DFT-r2SCAN predicts that the (100) surface of TaCoGe (Pnma) (ending in Ta over Co) has an E_surf of 2.66 J m-2.
DFT-r2SCAN predicts that the Ti8GaC4(110) surface (I4/m) (a half layer of Ga termination above Ti) has an E_surf of 2.22 J m-2.
SG4 predicts that the Pd8Al(001) surface (I4/mmm) (7.7 Å film) (remark: doubtful: it includes the strain energy of another functional's geometry) has an E_surf of 1.96 J m-2.
DFT-r2SCAN predicts that the (0001) surface of Ca3(PO4)2 (R-3m) (ending in Ca over 3 O) has an E_surf of 0.76 J m-2.
DFT-PBEsol gives the silver gallium sulfide(100) surface (Pmn21) (5.8 Å film) an E_surf of 0.30 J m-2.
DFT-r2SCAN predicts that the Mg4AgZn(112) surface (I422) has an E_surf of 0.94 J m-2.
DFT-r2SCAN gives the Ni2AgCuIn2(11-20) surface (P3m1) (4.3 Å film) an E_surf of 0.97 J m-2.
DFT-PBEsol gives the RhCu4Zn5(101) surface (P4/mmm) (11.6 Å film) an E_surf of 1.79 J m-2.
DFT-r2SCAN predicts that the (211) surface of Ti8W7 (P42/mnm) has an E_surf of 2.61 J m-2.
DFT-r2SCAN predicts that the K2PtAs2(130) surface (Cmcm) (remark: may be polar) has an E_surf of 0.39 J m-2.
DFT-r2SCAN gives the NaTl-type LiZn(110) surface (Fd-3m) (LiZn termination above LiZn) an E_surf of 0.91 J m-2.
MACE-MPA-0 (machine-learned potential) gives the Sr6Pt2Pd(10-11) surface (P-31m) (14.1 Å film) an E_surf of 0.38 J m-2.